Within PBEsol, Li4IrO5(001) [I4/m, tetragonal] (7.8-Å-thick slab) is found to have a work function of 4.68 eV.
Ba7Ge6(001) [Pnma, orthorhombic] (terminated by 6 Ba, with Ge, Ge and BaGe2 beneath) was studied in r2SCAN, where its work function equals 1.78 eV.